DFT results

formula & space group & method & result \\
\hline
cobalt digermanide (CoGe2) & P-3m1 & PBE & volume of the unit cell 44.65 Å³; number of formula units Z 1 \\
C2 Mo1 V1 & R-3m & LDA & conventional cell volume (hexagonal axes) 111.2 Å³; number of formula units Z 3; volume per atom 9.266 Å³ \\
Bi1 Cu1 Li2 S4 & I-42m & PET-MAD-S 1.6 (machine-learned potential) & volume of the unit cell 343.5 Å³; number of formula units Z 2 \\
ordered In0.2Ga0.8As & I-4 & r2SCAN & conventional cell volume 475.9 Å³; number of atoms in the cell 20 \\